BaEu4Ca (space group P4/mmm)
functional: DFT-r2SCAN
remark: another spin order may be lower
magnetic moment per formula unit: 32.06 μB

Ba3FeO5 (space group Cm)
functional: r²SCAN+U
remark: the magnetic order is undecided
total spin moment per formula unit: 4.00 μB

Gd2TaNbO8 (space group P2)
functional: DFT-PBEsol
remark: another spin order may be lower
magnetic moment: 14.00 μB/formula unit

TiCrP8 (space group C2)
functional: LAK
remark: another spin order may be lower
magnetic moment: 1.30 μB per formula unit

Cs3Zn4Sb5O18 (space group P321)
functional: r²SCAN+rVV10
net magnetic moment: 0.00 μB per formula unit

NbNi2As3 (space group P-6m2)
functional: r²SCAN+rVV10
total spin moment: 0.00 μB/formula unit

CeCrOsO6 (space group P2_1/c)
functional: r²SCAN+U
total magnetic moment: 0.00 μB/formula unit

Cs2FeGeTe4 (space group I-42m)
functional: DFT-PBEsol
remark: another spin order may be lower
total magnetic moment: 4.0 μB per formula unit

Ba2MnHfSe5 (space group Cmc2_1)
functional: r²SCAN+rVV10
net moment per formula unit: 0.00 μB

AgSbO2(OH)2 (space group C2/m)
functional: rev-vdW-DF2
total magnetic moment per formula unit: 0.00 μB

LaGdTi2O7 (space group P2_1)
functional: r²SCAN+U
remark: the magnetic order is undecided
total spin moment: 3.50 μB per formula unit

MnNbSe3 (space group P21/m)
functional: rVV10
magnetic moment: 0.00 μB per formula unit